## Sr2Bi2NiMnGe2O12 [Cc]
DFT (r2SCAN) results
net moment: 0.25 μB per atom

## CsFeO2 [P2_13]
DFT-PBEsol results
net moment: 0.00 μB per atom

## BaW6O12 [R-3]
DFT (r2SCAN) results
net moment: 0.00 μB per atom

## Cr2NiPt5 [I4/mmm]
DFT (r2SCAN) results
net moment: 0.91 μB per atom

## K3GdF6 [P2_1/c]
revPBE results
net moment: 0.70 μB per atom

## Te2Se [P6_3mc]
r2SCAN+rVV10 results
net moment: 0.00 μB per atom

## LaPtO3 [Pbcm]
DFT (r2SCAN) results
net moment: 0.00 μB per atom

## MgNbPd6 [Fm-3m]
DFT (r2SCAN) results
net moment: 0.00 μB per atom

## BaCeNiS3 [Cmcm]
DFT (r2SCAN) results
net moment: 0.00 μB per atom

## FeRh4ZnAl2 [P4/mmm]
DFT (r2SCAN) results
net moment: 0.57 μB per atom

## LaUZn2Sb2O2 [P4mm]
DFT (r2SCAN) results
net moment: 0.00 μB per atom

## Li2Ni3Co3TiO9 [P31m]
DFT (r2SCAN) results
net moment: 0.17 μB per atom

## CrO(PO4) [P4/n]
r2SCAN+U+rVV10 results
net moment: 0.14 μB per atom

## La5InGa2 [I4/mcm]
DFT (r2SCAN) results
net moment: 0.14 μB per atom

## CuSi2N3 [Cmc2_1]
r2SCAN+rVV10 results
net moment: 0.00 μB per atom

## Zr3Co [Pnma]
BEEF-vdW results
net moment: 0.00 μB per atom